Calculated properties

Task: estimate the DFT-PBEsol result for Ca2Co2BSi (Immm, #71).
Answer: density of states within about 0.2 eV of the Fermi energy 0.502 states/eV per atom

Q: What does optB88-vdW give for HfTiMoCo (P4mm, #99) (keeping the HfTiMoPt lattice)?
A: The density of states within about 0.2 eV of the Fermi energy is 1.023 states/eV per atom, the average Fermi velocity is 3.048 10⁵ m/s, the spin polarization ratio near the Fermi energy is -8.45 % and the largest single-site spin moment (m_max) is 0.552 μB.

Q: What does DFT-HSE06 give for AgInSn (C2/m, #12) ([001] axis strained uniaxially by -2%) (remark: doubtful: it relaxed to a cell whose proportions differ from the given one's by over 8%)?
A: The density of states within about 0.2 eV of the Fermi energy is 0.396 states/eV per atom, the energy difference ΔE with respect to the unstrained lattice is 1.374 meV per atom and the σ_uniaxial (tensile > 0) is -0.804 GPa.

Task: estimate the r²SCAN+D3(BJ) result for NbSnS2Se2 (R3m, #160) (external pressure of 3 GPa).
Answer: density of states within about 0.2 eV of the Fermi energy 0.638 states/eV per atom

Q: What does mBEEF give for TaHfMo2P4 (Pmm2, #25)?
A: The density of states within about 0.2 eV of the Fermi energy is 0.332 states/eV per atom.

Task: estimate the DFT-r2SCAN result for PdCuPSeS (Cmc21, #36).
Answer: density of states within about 0.2 eV of the Fermi energy 0.230 states/eV per atom

Q: What does mBEEF give for SrYMg4Ir2 (Amm2, #38)?
A: The density of states within about 0.2 eV of the Fermi energy is 0.537 states/eV per atom.

Task: estimate the SOGGA result for Lu3Zr (Pm-3m) (on the lattice of Sc3Zr).
Answer: density of states within about 0.2 eV of the Fermi energy 1.046 states/eV per atom and average Fermi velocity 3.364 10⁵ m/s

Q: What does DFT (LDA) give for TiCo4Cu (F-43m, #216)?
A: The density of states within about 0.2 eV of the Fermi energy is 1.388 states/eV per atom, the spin polarization ratio near the Fermi energy is -58.79 % and the largest single-site spin moment (m_max) is 1.003 μB.

Q: What does rSCAN give for BaRu2SbP (I4mm, #107) (keeping the BaRu2AsP lattice)?
A: The density of states within about 0.2 eV of the Fermi energy is 0.371 states/eV per atom.

Q: What does LDA (VWN) give for LuIn2 (P6/mmm)?
A: The density of states within about 0.2 eV of the Fermi energy is 0.397 states/eV per atom and the average Fermi velocity is 6.446 10⁵ m/s.

Task: estimate the DFT-r2SCAN result for ordered TaTiGe0.5Si0.5 (P4mm, #99) (keeping the Zr2Ti2GeSi lattice).
Answer: density of states within about 0.2 eV of the Fermi energy 0.730 states/eV per atom

Task: estimate the DFT-r2SCAN result for Pd2PtNiSi4 (Amm2, #38).
Answer: density of states within about 0.2 eV of the Fermi energy 0.234 states/eV per atom

Q: What does PBEsol+SOC give for Ti2PdCu2Zn2 (R-3m, #166)?
A: The density of states within about 0.2 eV of the Fermi energy is 0.476 states/eV per atom, the largest single-site spin moment (m_max) is 0.437 μB and the largest orbital moment magnitude on any atom is 0.001 μB.

Task: estimate the DFT-r2SCAN result for Ce2FeGe4 (Amm2, #38) ([100] axis strained uniaxially by -2%).
Answer: density of states within about 0.2 eV of the Fermi energy 1.067 states/eV per atom, spin polarization ratio near the Fermi energy 32.99 % and largest single-site spin moment (m_max) 1.756 μB

Task: estimate the DFT (LDA) result for Sc3MgO (Pm-3m) (on the lattice of Sc3ZnO).
Answer: density of states within about 0.2 eV of the Fermi energy 0.641 states/eV per atom

Q: What does optB86b-vdW give for a (010) film of Y2GeAs (about 11 Å thick (on the ordered crystal's own axes), with Sc for the outermost Y)?
A: The density of states within about 0.2 eV of the Fermi energy is 0.531 states/eV per atom.

Task: estimate the DFT (LDA) result for Ba2ZrFeO6 (Fm-3m, #225).
Answer: density of states within about 0.2 eV of the Fermi energy 0.471 states/eV per atom, spin polarization ratio near the Fermi energy -21.91 % and largest single-site spin moment (m_max) 2.393 μB

Task: estimate the DFT-PBEsol result for Ta4Cr2C3 (P3m1, #156) (remark: doubtful: the average over energy may be far from the value at the Fermi level itself, and can even change the other way).
Answer: density of states within about 0.2 eV of the Fermi energy 0.386 states/eV per atom

Q: What does r²SCAN-L give for ScTiN (P-6m2, #187) (keeping the ScZrN lattice) (remark: doubtful: the average over energy may be far from the value at the Fermi level itself, and can even change the other way)?
A: The density of states within about 0.2 eV of the Fermi energy is 0.638 states/eV per atom.

Q: What does rMS-RPBEl give for L12 TiPt3 ([001] axis strained uniaxially by +1%) (remark: doubtful)?
A: The density of states within about 0.2 eV of the Fermi energy is 0.360 states/eV per atom.

Task: estimate the SG4 result for Ti5VC3 (P31m, #157).
Answer: density of states within about 0.2 eV of the Fermi energy 1.019 states/eV per atom

Task: estimate the DFT-HSE06 result for tetragonal yttrium dicarbide ([110] axis strained uniaxially by -1%).
Answer: density of states within about 0.2 eV of the Fermi energy 0.223 states/eV per atom, average Fermi velocity 10.53 10⁵ m/s, energy difference ΔE with respect to the unstrained lattice 0.941 meV per atom and σ_uniaxial (tensile > 0) -2.146 GPa

Q: What does DFT (LDA) give for In4N3Sb (P3m1, #156) (keeping the In4N3As lattice)?
A: The density of states within about 0.2 eV of the Fermi energy is 0.240 states/eV per atom.

Q: What does MGGAC give for Nb3W4Mo (P4/mmm, #123)?
A: The density of states within about 0.2 eV of the Fermi energy is 0.477 states/eV per atom.

Q: What does DFT-HSE06 give for RuNiCuAl2 (I4mm, #107) ([110] axis strained uniaxially by +1.2%)?
A: The density of states within about 0.2 eV of the Fermi energy is 0.282 states/eV per atom.

Q: What does r²SCAN+rVV10 give for SrNi3O4 (Cmmm, #65) (keeping the SrCu3O4 lattice)?
A: The density of states within about 0.2 eV of the Fermi energy is 0.464 states/eV per atom, the spin polarization ratio near the Fermi energy is -98.76 % and the largest single-site spin moment (m_max) is 1.221 μB.

Q: What does rev-vdW-DF2 give for ScZrRuAu (P4mm, #99) (keeping the ScZrRuRh lattice)?
A: The density of states within about 0.2 eV of the Fermi energy is 0.663 states/eV per atom.

Q: What does DFT-PBEsol give for Mg3Ti2 (R-3m, #166) (keeping the Mg3Hf2 lattice)?
A: The density of states within about 0.2 eV of the Fermi energy is 0.821 states/eV per atom.

Q: What does DFT-PBEsol give for Zn2Si (Fm-3m, #225)?
A: The density of states within about 0.2 eV of the Fermi energy is 0.220 states/eV per atom and the average Fermi velocity is 10.11 10⁵ m/s.

Task: estimate the DFT-HSE06 result for cobalt mononitride (F-43m, #216) ([110] axis strained uniaxially by -3%).
Answer: density of states within about 0.2 eV of the Fermi energy 0.567 states/eV per atom, average Fermi velocity 5.887 10⁵ m/s, energy difference ΔE with respect to the unstrained lattice -0.551 meV per atom and σ_uniaxial (tensile > 0) -1.095 GPa

Q: What does DFT (LDA) give for Hf2Ti2O (P-3m1, #164) (keeping the Hf2Zr2O lattice)?
A: The density of states within about 0.2 eV of the Fermi energy is 0.952 states/eV per atom.